crystal	symmetry	method	remark	magnetic moment [μB/formula unit]
CsInTe2	No. 15	r2SCAN+rVV10	-	0.00
Li2Eu5O8	No. 12	r2SCAN meta-GGA	-	31.00
LaICl	No. 12	r2SCAN meta-GGA	the magnetic order is undecided	0.00
Ag8As	No. 139	r2SCAN meta-GGA	-	0.00
neodymium orthoferrite (NdFeO3)	-	HSE06 hybrid DFT	in its own antiferromagnetic order; 4f moments left out	0.00
TlCuZn7Be7S16	No. 160	r2SCAN meta-GGA	-	0.00
Lu2ZnHfO6	Ibca	r2SCANh	-	0.00
HFeSe2	No. 63	r2SCAN meta-GGA	another spin order may be lower	1.37